DFT results

According to r²SCAN+rVV10, amorphous Ta0.54Ga0.25Zr0.21Ox (remark: a learned potential made the glass) has a density ρ of 6.744 g/cm^3, an elastic modulus of 105.820 GPa, an avg. CN of cations of 5.559, an average bond distance of 1.989 angstrom and an energy of formation ΔE_f of -2.938 eV atom⁻¹.

According to r²SCAN, CuCrO4 (space group Cmcm) has a density ρ of 4.28 g/cm^3, a decomposition energy ΔE_d (compound minus competing phases) of 11 meV atom⁻¹ and a cohesive energy of 4.56 eV atom⁻¹.

At the r²SCAN level, KNa2NiO2 (space group I4/mmm) shows a density ρ of 3.01 g/cm^3, a decomposition energy ΔE_d (compound minus competing phases) of 18 meV atom⁻¹ and a cohesive energy of 3.44 eV atom⁻¹.

At the r²SCAN+rVV10 level, amorphous Al0.63Ti0.25La0.12Ox (remark: a learned potential made the glass) shows a density ρ of 3.882 g/cm^3, an elastic modulus of 133.685 GPa, an avg. CN of cations of 5.189, an average bond distance of 1.971 angstrom and an energy of formation ΔE_f of -3.327 eV atom⁻¹.

According to r²SCAN+rVV10, Ge3As6S (space group P4/mmm) has a density ρ of 5.73 g/cm^3, a decomposition energy ΔE_d (compound minus competing phases) of 256 meV atom⁻¹, a cohesive energy of 3.22 eV atom⁻¹ and a total DOS at the Fermi energy of 0.40 per eV per atom.

At the r²SCAN level, NaLi2In4Rh5F30 (space group P-3) shows a density ρ of 4.98 g/cm^3, a decomposition energy ΔE_d (compound minus competing phases) of 29 meV atom⁻¹ and a cohesive energy of 3.96 eV atom⁻¹.

According to r²SCAN, BaTl2Se4 (space group Cccm) has a density ρ of 6.213 g/cm^3, a mean nearest-neighbour distance of 2.750 angstrom, a lattice parameter a of 6.984 angstrom, a unit-cell edge length b of 11.37 angstrom, a c lattice constant of 11.61 angstrom and an average of the 2 shortest interatomic distances from the Se site of 2.698 angstrom.

At the r²SCAN+rVV10 level, amorphous La0.53Ti0.47Ox (remark: a learned potential made the glass) shows a density ρ of 5.315 g/cm^3, an elastic modulus of 95.377 GPa, an avg. CN of cations of 6.378, an average bond distance of 2.273 angstrom and an energy of formation ΔE_f of -3.608 eV atom⁻¹.

At the r²SCAN+rVV10 level, Sb10Se3 (space group R-3m) shows a density ρ of 6.31 g/cm^3, a decomposition energy ΔE_d (compound minus competing phases) of 18 meV atom⁻¹, a cohesive energy of 2.87 eV atom⁻¹ and a total DOS at the Fermi energy of 0.08 per eV per atom.

At the r²SCAN level, ZrMo3N4 (space group Pm-3m) shows a density ρ of 8.40 g/cm^3, a decomposition energy ΔE_d (compound minus competing phases) of 323 meV atom⁻¹, a cohesive energy of 5.81 eV atom⁻¹ and a total DOS at the Fermi energy of 0.49 per eV per atom.

At the r²SCAN level, Nb3In (space group Pm-3n) (remark: elastically unstable) shows a density ρ of 8.75 g/cm^3.

At the r²SCAN+rVV10 level, amorphous Sn–Ge–Te–Se (11 at.% Sn, 24 at.% Ge, 27 at.% Te and 38 at.% Se) (remark: a learned potential made the glass) shows a density ρ of 5.05 g/cm^3.

At the r²SCAN+rVV10 level, InZrI3 (space group P-31m) shows a density ρ of 4.95 g/cm^3, a decomposition energy ΔE_d (compound minus competing phases) of 133 meV atom⁻¹ and a cohesive energy of 3.36 eV atom⁻¹.

According to r²SCAN+rVV10, amorphous Ti0.38Ge0.33Ta0.29Ox (remark: a learned potential made the glass) has a density ρ of 4.93 g/cm^3.

At the r²SCAN level, Tc4Al11 (space group P-1) shows a density ρ of 5.10 g/cm^3, a decomposition energy ΔE_d (compound minus competing phases) of -48 meV atom⁻¹, a cohesive energy of 4.81 eV atom⁻¹ and a total DOS at the Fermi energy of 0.33 per eV per atom.

At the r²SCAN+rVV10 level, MgPd5P4 (space group P2/m) shows a density ρ of 7.21 g/cm^3, a decomposition energy ΔE_d (compound minus competing phases) of 168 meV atom⁻¹, a cohesive energy of 4.23 eV atom⁻¹ and a total DOS at the Fermi energy of 0.39 per eV per atom.

According to r²SCAN+rVV10, amorphous Zn54Ga29Al17 oxide (remark: a learned potential made the glass) has a density ρ of 4.928 g/cm^3, an elastic modulus of 97.471 GPa, an avg. CN of cations of 4.252, an average bond distance of 1.916 angstrom and an energy of formation ΔE_f of -1.999 eV atom⁻¹.

According to r²SCAN+rVV10, amorphous Ga–Ge–Sb–Te (8 at.% Ga, 13 at.% Ge, 48 at.% Sb and 31 at.% Te) (remark: a learned potential made the glass) has a density ρ of 5.823 g/cm^3, an elastic modulus of 29.872 GPa, an average coordination number Z of 3.073, an average bond distance of 2.789 angstrom and an energy of formation ΔE_f of 0.028 eV atom⁻¹.

At the r²SCAN+rVV10 level, HfSnMoTe6 (space group P-3) (spin polarization neglected) shows a density ρ of 7.05 g/cm^3, a cohesive energy of 3.93 eV atom⁻¹ and a total DOS at the Fermi energy of 0.135 per eV per atom.

At the r²SCAN+rVV10 level, Co2Al2Te5 (space group P6_3/mmc) shows a density ρ of 5.74 g/cm^3, a decomposition energy ΔE_d (compound minus competing phases) of 98 meV atom⁻¹, a cohesive energy of 3.60 eV atom⁻¹ and a total DOS at the Fermi energy of 0.41 per eV per atom.

At the r²SCAN+rVV10 level, Ga3B4N4P3 (space group R3m) shows a density ρ of 4.230 g/cm^3, a mean nearest-neighbour distance of 1.812 angstrom, a lattice parameter a of 2.975 angstrom, a c lattice constant of 61.66 angstrom and an average Ga-site bond length (first coordination sphere) of 1.905 angstrom.

At the r²SCAN level, Bi7CoAl8(BO3)16 (space group C2) shows a density ρ of 4.12 g/cm^3, a decomposition energy ΔE_d (compound minus competing phases) of 56 meV atom⁻¹ and a cohesive energy of 5.99 eV atom⁻¹.

At the r²SCAN level, Co21In2B6 (space group Fm-3m) shows a density ρ of 8.70 g/cm^3, a decomposition energy ΔE_d (compound minus competing phases) of 60 meV atom⁻¹, a cohesive energy of 4.93 eV atom⁻¹ and a total DOS at the Fermi energy of 0.85 per eV per atom.

According to r²SCAN, a random alloy of SrRu0.5As1.5O6 (space group P-31m) has a density ρ of 4.99 g/cm^3 and a (V − V_Vegard)/V_Vegard of 0.2 %.